Crystal & Symmetry & System & Theory & Remark & Result \\
\hline
C$_4$H$_{20}$N$_4$O$_6$P$_2$Zn & #14 & - & r2SCAN+rVV10 & - & ⟨q$_{Bader}$⟩(N) -1.14 e; ⟨q$_{Bader}$⟩(H) 0.32 e; ⟨q$_{Bader}$⟩(Zn) 1.31 e; ⟨q$_{Bader}$⟩(C) -0.32 e; ⟨q$_{Bader}$⟩(P) 3.41 e; ⟨q$_{Bader}$⟩(O) -1.44 e \\
monoclinic HfO$_2$ (10-1) on a cubic ZnTe (110) substrate & - & - & r2SCAN+rVV10 with HSE06 band edges & - & valence band offset of HfO$_2$ with respect to ZnTe -2.87 eV; conduction band offset of HfO$_2$ with respect to ZnTe 0.758 eV \\
Y$_6$Bi$_5$Se & #12 & - & r2SCAN+rVV10 & - & unscreened Drude plasma energy 2.95 eV; lowest bare plasma energy over all polarisations 2.88 eV; lowest-energy plasmon 0.74 eV; width of the transparency window above the plasmon 0.04 eV; percentage of solar radiation absorbed by an opaque slab 61 %; visible light transmittance of a 10 nm film 32 % \\
CsIn$_3$ & #119 & germanium-for-indium substitution (GeIn) (5-fold site), Ge doping level: 5.56% & PBEsol & - & electronic DOS in a window of about ±0.4 eV centered on the Fermi energy 0.312 states/eV per atom \\
ZnAlPS & R3m & - & r²SCAN & - & Frohlich mass (hole) 0.65 m_0; Fröhlich effective mass for electrons 0.39 m_0 \\
ScNi$_7$ & #225 & - & r²SCAN & metallic, and in good metals electrons carry most of the heat & Pugh's ductility index (B/G) 2.27; longitudinal acoustic velocity 5.87 km/s; transverse sound velocity 3.09 km/s; average speed of sound 3.46 km/s; Debye temperature (Θ$_D$) 457 K; minimum phonon thermal conductivity 1.3 W m⁻¹ K⁻¹ \\
Ta$_5$VPt$_2$ & #115 & AFM stacking of FM (001) layers & TM & - & electronic DOS in a window of about ±0.4 eV centered on the Fermi energy 1.010 states/eV per atom; maximum site-projected spin moment 0.479 μB \\
Nb$_2$O$_5$ & #2 & ruthenium-for-niobium substitution (RuNb), 1 in every 8 substituted & PBEsol & doubtful: it relaxed to a cell whose proportions differ from the given one's by over 8% & net spin magnetic moment per cell 1 μB; maximum site-projected spin moment 0.413 μB \\
Sr$_2$CoZnN & #123 & - & r²SCAN & - & stiffness coefficient c$_{11}$ 109 GPa; stiffness coefficient c$_{12}$ 16.2 GPa; stiffness coefficient c$_{13}$ 21.4 GPa; stiffness coefficient c$_{33}$ 219 GPa; stiffness coefficient c$_{44}$ 29.1 GPa; stiffness coefficient c$_{66}$ 13.0 GPa \\
TaVIn & #74 & - & r²SCAN & - & minimum optical phonon frequency ω$_{min}$ at the Γ point (imaginary modes negative) 43.67 cm⁻¹ \\
tetragonal CoPt (001)/orthorhombic MgGeN$_2$ (010) stack & - & - & r2SCAN+rVV10 & - & closest atomic contact across the interface 1.96 Å; interface dipole barrier 0.330 eV \\
Y2MgZn3 & P-3m1 & (10-13) surface & r²SCAN & - & surface formation energy 1.22 J/m2 \\